First-principles data

Formula & Space group & Case & Theory & Result & expt. \\
\hline
alumotantite (AlTaO4) & - & - & DFT-r2SCAN & r2SCAN-BTE phonon thermal conductivity at room temperature, maximised over all directions 14.09 W/(m·K) & - \\
stannite Ag2ZnSiS4 & - & - & DFT-r2SCAN & r2SCAN-BTE phonon thermal conductivity at room temperature, maximised over all directions 1.09 W/(m·K) & - \\
Cs2TlAs7 & P212121 & temperature: 300 & r2SCAN+rVV10 & r2SCAN-BTE phonon thermal conductivity at room temperature, maximised over all directions 0.22 W/(m·K); isotopically pure average lattice thermal conductivity at room temperature (r2SCAN, BTE) 0.20 W/(m·K); Γ_4ph/Γ_total of heat-carrying phonons at room temperature (r2SCAN, BTE) 14.8 %; cutoff MFP giving half of the total lattice thermal conductivity at room temperature by the BTE with the r2SCAN meta-GGA 8.1 nm; aa component of the lattice thermal conductivity tensor at room temperature (BTE with r2SCAN force constants) 0.22 W/(m·K); lattice contribution to the thermal conductivity along b at room temperature (Boltzmann transport, r2SCAN meta-GGA) 0.20 W/(m·K) & - \\
MgAl2SiP4 & No. 121 & temperature: 300 & r2SCAN+rVV10 & r2SCAN-BTE phonon thermal conductivity at room temperature, maximised over all directions 43.71 W/(m·K); isotopically pure average lattice thermal conductivity at room temperature (r2SCAN, BTE) 44.38 W/(m·K); Γ_4ph/Γ_total of heat-carrying phonons at room temperature (r2SCAN, BTE) 7.0 %; cutoff MFP giving half of the total lattice thermal conductivity at room temperature by the BTE with the r2SCAN meta-GGA 233.7 nm; aa component of the lattice thermal conductivity tensor at room temperature (BTE with r2SCAN force constants) 43.71 W/(m·K); lattice contribution to the thermal conductivity along b at room temperature (Boltzmann transport, r2SCAN meta-GGA) 43.71 W/(m·K) & - \\
NaLaSe4 & No. 125 & - & r2SCAN+rVV10 & r2SCAN-BTE phonon thermal conductivity at room temperature, maximised over all directions 1.95 W/(m·K) & - \\
Rh2O3(II)-type In2O3 & - & - & DFT-r2SCAN & r2SCAN-BTE phonon thermal conductivity at room temperature, maximised over all directions 11.98 W/(m·K) & - \\
MgCN2 & No. 166 & temperature: 300 & DFT-r2SCAN & r2SCAN-BTE phonon thermal conductivity at room temperature, maximised over all directions 28.41 W/(m·K); isotopically pure average lattice thermal conductivity at room temperature (r2SCAN, BTE) 25.77 W/(m·K); Γ_4ph/Γ_total of heat-carrying phonons at room temperature (r2SCAN, BTE) 26.0 %; cutoff MFP giving half of the total lattice thermal conductivity at room temperature by the BTE with the r2SCAN meta-GGA 22.8 nm; aa component of the lattice thermal conductivity tensor at room temperature (BTE with r2SCAN force constants) 23.08 W/(m·K); lattice contribution to the thermal conductivity along b at room temperature (Boltzmann transport, r2SCAN meta-GGA) 23.08 W/(m·K) & - \\
α-PbO2-type SnO2 & Pbcn & temperature: 300 & DFT-r2SCAN & r2SCAN-BTE phonon thermal conductivity at room temperature, maximised over all directions 31.25 W/(m·K); isotopically pure average lattice thermal conductivity at room temperature (r2SCAN, BTE) 29.07 W/(m·K); Γ_4ph/Γ_total of heat-carrying phonons at room temperature (r2SCAN, BTE) 2.5 %; cutoff MFP giving half of the total lattice thermal conductivity at room temperature by the BTE with the r2SCAN meta-GGA 96.7 nm; aa component of the lattice thermal conductivity tensor at room temperature (BTE with r2SCAN force constants) 27.58 W/(m·K); lattice contribution to the thermal conductivity along b at room temperature (Boltzmann transport, r2SCAN meta-GGA) 25.14 W/(m·K) & SnO2 (rutile, P42/mnm): thermal conductivity 55 W/(m K) (in the basal plane) \\
ZnBe2Te3 & No. 119 & temperature: 300, grain: 20 & DFT-r2SCAN & r2SCAN-BTE phonon thermal conductivity at room temperature, maximised over all directions 23.46 W/(m·K); isotopically pure average lattice thermal conductivity at room temperature (r2SCAN, BTE) 22.86 W/(m·K); Γ_4ph/Γ_total of heat-carrying phonons at room temperature (r2SCAN, BTE) 8.4 %; cutoff MFP giving half of the total lattice thermal conductivity at room temperature by the BTE with the r2SCAN meta-GGA 115.2 nm; aa component of the lattice thermal conductivity tensor at room temperature (BTE with r2SCAN force constants) 23.46 W/(m·K); lattice contribution to the thermal conductivity along b at room temperature (Boltzmann transport, r2SCAN meta-GGA) 23.46 W/(m·K) & - \\
Sr2SF2 & No. 164 & - & DFT-r2SCAN & r2SCAN-BTE phonon thermal conductivity at room temperature, maximised over all directions 6.19 W/(m·K) & - \\
La4O4SeS2 & Amm2 & - & DFT-r2SCAN & r2SCAN-BTE phonon thermal conductivity at room temperature, maximised over all directions 8.03 W/(m·K) & - \\
stannite CuZn2GaS4 & - & - & DFT-r2SCAN & r2SCAN-BTE phonon thermal conductivity at room temperature, maximised over all directions 16.61 W/(m·K) & - \\
ZnGa2GeN4 & Pmn21 & temperature: 300 & DFT-r2SCAN & r2SCAN-BTE phonon thermal conductivity at room temperature, maximised over all directions 93.61 W/(m·K); isotopically pure average lattice thermal conductivity at room temperature (r2SCAN, BTE) 98.40 W/(m·K); Γ_4ph/Γ_total of heat-carrying phonons at room temperature (r2SCAN, BTE) 3.6 %; cutoff MFP giving half of the total lattice thermal conductivity at room temperature by the BTE with the r2SCAN meta-GGA 552.6 nm; aa component of the lattice thermal conductivity tensor at room temperature (BTE with r2SCAN force constants) 87.95 W/(m·K); lattice contribution to the thermal conductivity along b at room temperature (Boltzmann transport, r2SCAN meta-GGA) 88.68 W/(m·K) & - \\
ZrRuOsSn & No. 216 & temperature: 300 & r2SCAN+rVV10 & r2SCAN-BTE phonon thermal conductivity at room temperature, maximised over all directions 19.42 W/(m·K); isotopically pure average lattice thermal conductivity at room temperature (r2SCAN, BTE) 22.45 W/(m·K); Γ_4ph/Γ_total of heat-carrying phonons at room temperature (r2SCAN, BTE) 6.6 %; cutoff MFP giving half of the total lattice thermal conductivity at room temperature by the BTE with the r2SCAN meta-GGA 34.1 nm; aa component of the lattice thermal conductivity tensor at room temperature (BTE with r2SCAN force constants) 19.42 W/(m·K); lattice contribution to the thermal conductivity along b at room temperature (Boltzmann transport, r2SCAN meta-GGA) 19.42 W/(m·K) & - \\
ZrSnO4 & P2/c & temperature: 300 & DFT-r2SCAN & r2SCAN-BTE phonon thermal conductivity at room temperature, maximised over all directions 14.10 W/(m·K); isotopically pure average lattice thermal conductivity at room temperature (r2SCAN, BTE) 12.59 W/(m·K); Γ_4ph/Γ_total of heat-carrying phonons at room temperature (r2SCAN, BTE) 2.6 %; cutoff MFP giving half of the total lattice thermal conductivity at room temperature by the BTE with the r2SCAN meta-GGA 46.6 nm; aa component of the lattice thermal conductivity tensor at room temperature (BTE with r2SCAN force constants) 13.82 W/(m·K); lattice contribution to the thermal conductivity along b at room temperature (Boltzmann transport, r2SCAN meta-GGA) 10.02 W/(m·K) & - \\
CuAlSnS4 & No. 74 & - & r2SCAN+rVV10 & r2SCAN-BTE phonon thermal conductivity at room temperature, maximised over all directions 7.58 W/(m·K) & - \\